{"compound": "ZrTi3V2C6", "space_group": "C2/m", "method": "r²SCAN", "unit cell volume (24 atoms) [Å³]": 245.0}
{"compound": "La2AsSe", "space_group": "R-3m", "method": "OFR2", "cell volume (hexagonal axes, 12 atoms) [Å³]": 337.5}